Simulation summary

V10Fe2CdSn3 [Pmmm, no. 47] / DFT (PBE) / volume of the unit cell (Z = 1) 239.0 Å³
Sr2Ti2As2OF2 [I4/mmm, no. 139] / SevenNet-0 (machine-learned potential) / volume of the unit cell (Z = 2) 329.4 Å³ / volume per atom 18.30 Å³